{"formula": "Ca3Sr2Sb4", "sg": "#14", "case": "hole carriers", "xc": "HSE06 + SOC", "Seebeck coefficient at 600 K and a carrier concentration of 1e+18 cm⁻³ [μV/K]": 33, "Seebeck coefficient at 600 K and a carrier concentration of 1e+19 cm⁻³ [μV/K]": 376, "Seebeck coefficient at 600 K and a carrier concentration of 1e+20 cm⁻³ [μV/K]": 236, "Seebeck coefficient at 600 K and a carrier concentration of 1e+21 cm⁻³ [μV/K]": 88}
{"formula": "TiBa3O5", "sg": "#140", "case": "hole carriers", "xc": "HSE06 + SOC", "Seebeck coefficient at 600 K and a carrier concentration of 1e+18 cm⁻³ [μV/K]": 796, "Seebeck coefficient at 600 K and a carrier concentration of 1e+19 cm⁻³ [μV/K]": 597, "Seebeck coefficient at 600 K and a carrier concentration of 1e+20 cm⁻³ [μV/K]": 399, "Seebeck coefficient at 600 K and a carrier concentration of 1e+21 cm⁻³ [μV/K]": 201}